DFT results

## UCo2In (Fm-3m)
r²SCAN results
remark: doubtful
DOS near EF (about ±0.2 eV): 1.155 states/eV per atom
average band velocity magnitude at EF: 1.777 10⁵ m/s
spin polarisation of the electronic states near the Fermi level: -23.33 %
largest local magnetic moment (spin contribution): 1.470 Bohr magnetons